First-principles data

tetragonal Ca9In4 in I4/m by r2SCAN → computed energy gap 0.0 eV
monoclinic SiTeY2 in C2/m by optB88-vdW → DOS within ~0.4 eV of EF 0.327 states/eV per atom
spinel GeMg2O4 by r2SCAN → specific heat c at T = 300 K 0.674 J/(g K)
hafnon (HfO4Si), oxygen–hafnium divacancy by HSE06 (remark: v_Hf–v_O(-4) may not be converged; v_Hf(-4) may not be converged; some electrons of v_O(-3) may be the host's own) → E_bind for EF at the CBM (energy cost of separating the pair) -1.46 eV
Ga2TaSbO8 in P2/c by HSE06 → computed energy gap 4.2 eV
BaLa2O4 in Pnma, Ba on La's site, site 4c at 0.08 0.25 0.39 by r2SCAN with HSE06 band edges → number of unpaired electrons in the +1 charge state 0.00, number of unpaired electrons in the 0 charge state 1, number of unpaired electrons in the -1 charge state 0.00
hexagonal B4CrMn in P6/mmm by HSE06 → computed energy gap 0.0 eV
tetragonal BiNSr4Te in I4mm by r2SCAN + SOC (remark: The undoped crystal's own electrons and holes change the coefficient by 10 μV/K or more up to 10¹⁸ per cm³ at 900 K, and the second set's often at heavier doping and lower temperature too. Those values hang on the gap, and on giving electrons and holes the same relaxation time. r2SCAN usually makes a gap too narrow. HSE06 gives these bands a gap of 0.94 eV) → Seebeck tensor component Saa at 600 K without doping -213 μV K⁻¹, Seebeck tensor component Saa at 900 K without doping -168 μV K⁻¹, undoped c-axis Seebeck coefficient at 900 K 1 μV K⁻¹
Ti3TaS8 in R-3m by r2SCAN+rVV10 → ε2 at 0.5 eV excluding the intraband (Drude) term 0.90, ε2 at 0.75 eV excluding the intraband (Drude) term 2.7, ε2 at 1 eV excluding the intraband (Drude) term 7.4, ε2 at 1.25 eV excluding the intraband (Drude) term 7.0, ε2 at 1.5 eV excluding the intraband (Drude) term 8.2, ε2 at 2 eV excluding the intraband (Drude) term 16
orthorhombic InSc2Se4 in Cmcm by r2SCAN → occupation n_3d per Sc atom 1.6, occupation n_5s per In atom 1.4, barycentre of the filled part of the In 5s band referenced to the Fermi energy -4.21 eV, occupation n_5p per In atom 1.3, occupation n_4p per Se atom 4.7, barycentre of the filled part of the Se 4p band referenced to the Fermi energy -3.17 eV
tetragonal AcClO in P4/nmm, hole carriers by r2SCAN + SOC → Seebeck coefficient S at T = 300 K and doping concentration 1e+18 cm⁻³ 804 μV K⁻¹, Seebeck coefficient S at T = 300 K and doping concentration 1e+19 cm⁻³ 606 μV K⁻¹, Seebeck coefficient S at T = 300 K and doping concentration 1e+20 cm⁻³ 407 μV K⁻¹, Seebeck coefficient S at T = 300 K and doping concentration 1e+21 cm⁻³ 210 μV K⁻¹
orthorhombic TiGe2(111) on top of cubic NiAl(110) by r2SCAN+rVV10 → interfacial work of separation 2.17 J m⁻², shortest nearest-neighbour distance across the interface 2.26 angstrom, contact potential difference -0.50 eV
tetragonal LiNi2P2 in I4/mmm by r2SCAN → plasma frequency along the a axis 4.6 eV, c-axis plasma frequency 4.5 eV
monoclinic B2GdHO5 in P2_1/c by r2SCAN → modulus of elasticity in shear 18 GPa, Young's modulus 46 GPa
cubic ordered Mg0.75Hg0.25S in P-43m, Li dopant on a Hg site by r2SCAN with HSE06 band edges → ZPL energy for electron capture by the 0 charge state 2.11 eV, structural relaxation energy after a defect of charge 0 captures an electron 0.81 eV, average phonon energy for electron capture in charge state 0 29 meV, Huang–Rhys factor (lower bound) for electron capture in the 0 charge state 27.9, classical CC-diagram barrier to nonradiative electron trapping by a defect of charge 0 0.52 eV, emission maximum assuming radiative electron capture by a center of charge 0 1.29 eV
monoclinic ordered Mg0.5Zn0.5S0.75Se0.25 in C2/m by SevenNet-0 (machine-learned potential) → enthalpy of formation -0.9 eV/atom
monoclinic IrSbTe in P2_1/c by r2SCAN shifted to the HSE06 gap → computed optical absorption onset relative to Eg 1.12 eV, photon energy at which the direct absorption coefficient reaches 10 μm⁻¹ 1.93 eV, optical absorption coefficient for vertical transitions at a wavelength of 589 nm 18 per μm, limiting efficiency of a 0.5-micrometre-thick solar cell based on the direct absorption spectrum 5.3 %
orthorhombic O5SiV2 in Fddd by r2SCAN+U → maximum sphere-projected spin moment 1.48 μ_B, mean spin splitting ⟨ΔEs⟩ of the filled bands (topmost 1 eV) 0.044 eV, average spin splitting within 1 eV above the conduction band minimum 0.021 eV, stabilization energy of the best altermagnetic state over the best competing magnetic state 0.6 meV per magnetic atom
monoclinic Ge16In15ReTe48 in C2 by r2SCAN+rVV10 → volume 32 Å³ per atom
monoclinic F4K2O2U in C2/m by HSE06 → computed direct gap Eg^dir 5.08 eV, bandgap calculated with spin–orbit coupling (SOC) 4.72 eV, computed direct band gap with SOC 4.76 eV
Ba5MnN5 in C2/m by r2SCAN → number of electrons per f.u. not assigned to any atom 0.19
Ba2(HF)3(AsF6)(BF4)2F in P63/mmc by r2SCAN (remark: has imaginary modes) → lowest phonon frequency ω_min (imaginary shown as negative) -47 cm⁻¹, upper limit of the phonon spectrum 2941 cm⁻¹
orthorhombic Ga9Mg11Ni4 in Cmmm by r2SCAN → enthalpy of formation -0.2 eV/atom
KTa0.25Nb0.75O3–LaAl0.25Sc0.75O3 heterointerface on a (001) SrTiO3 substrate by a dielectric-dependent hybrid + SOC (remark: this method failed a lab check: barrier for electrons) → CBO (LaAl0.25Sc0.75O3 − KTa0.25Nb0.75O3) 3.292 eV
monoclinic Cl2ILu in C2/m by r2SCAN+rVV10 → electron effective mass along a direction 2° from [101] 0.66 m₀, me* along b 0.69 m₀, electron effective mass along a direction 3° from [10−1] 2.1 m₀
cubic BRh6Y2 in Fm-3m by r2SCAN → C11 285 GPa, C12 141 GPa, C44 96.3 GPa
tetragonal LaOCl in P4/nmm, electrons by r2SCAN + SOC → peak relaxation-time-normalized power factor at 300 K 3.8 ×10¹⁰ W/(m K² s), peak relaxation-time-normalized power factor at 600 K 10 ×10¹⁰ W/(m K² s), peak relaxation-time-normalized power factor at 900 K 16 ×10¹⁰ W/(m K² s)
trigonal H6MgSr2 in P-3m1 by RPA@r2SCAN → enthalpy of formation -0.5 eV/atom
Zr6AuTe2 in P-62m by r2SCAN → C11 199 GPa, C12 91.5 GPa, C13 86.4 GPa, C33 169 GPa, C44 56.1 GPa
tetragonal Al2CuNaTe4 in I-42m by r2SCAN+rVV10 → magnetization M 0.0 μ_B/atom
monoclinic Se4TiTl4 in P2_1/c by r2SCAN+rVV10 shifted to the HSE06 gap → refractive index at 589 nm for light polarized nearly perpendicular to the ab plane 3.17, refractive index n at 8° from [100] (λ = 589 nm) 3.29, refractive index n along [010] at λ = 589 nm 3.32
rhombohedral ordered Ba0.5Sr0.5S0.5Te0.5 in R3m by LDA → average electron effective mass 0.40 m₀